1. Mg6GaO8 (Fm-3m), neutral vacant Mg site, 30-atom cell: r2SCAN meta-GGA mean radial displacement of the defect's first coordination shell (positive outward) 0.103 angstrom, max. displacement of host atoms 0.121 angstrom
2. Nb2MoRu4Ag (P4/mmm), neutral Mo antisite on the Nb site (8-fold site), 32-atom cell: r2SCAN meta-GGA mean radial displacement of the defect's first coordination shell (positive outward) 0.051 angstrom, max. displacement of host atoms 0.132 angstrom
3. B4P2AsSb (R3m), neutral vacant As site, 72-atom cell: r2SCAN meta-GGA mean radial displacement of the defect's first coordination shell (positive outward) 0.142 angstrom, max. displacement of host atoms 0.149 angstrom
4. BaGe3Se4 (Pm), neutral vacant Se site (site 2 of 4), 32-atom cell: HSE06 hybrid DFT mean radial displacement of the defect's first coordination shell (positive outward) 0.707 angstrom, max. displacement of host atoms 1.212 angstrom
5. Y2Pt5Cu5 (Pmmm), neutral vacant Pt site (next to 4 Cu, 5 Pt and 3 Y), 24-atom cell: r2SCAN meta-GGA mean radial displacement of the defect's first coordination shell (positive outward) -0.056 angstrom, max. displacement of host atoms 0.164 angstrom
6. Ca2Pt7CuP3 (I-4m2), neutral Ca vacancy, 26-atom cell: r2SCAN meta-GGA mean radial displacement of the defect's first coordination shell (positive outward) -0.016 angstrom, max. displacement of host atoms 0.227 angstrom